Simulation summary

CaBi2Se4 (R-3m), temperature: 900, bands: hse06, carriers: electrons, doping: 19 by AMSET without the carriers' screening of phonons (r²SCAN's bands fitted to HSE06's, without spin-orbit coupling) -> μ_n at 900 K from AMSET 26 cm² V⁻¹ s⁻¹, μ_e (AMSET, 900 K, second-best axis) 37 cm² V⁻¹ s⁻¹, relative contribution of polar optical phonons to electron scattering in the pure crystal at 900 K 96 %, inverse electron lifetime due to polar phonons in the impurity-free crystal at 900 K 223.7 per ps, AMSET carrier mobility at an n-type doping level of 10¹⁹ cm⁻³ and T = 900 K 24 cm² V⁻¹ s⁻¹, σ (AMSET, n_e = 10¹⁹ cm⁻³, T = 900 K) 38 S/cm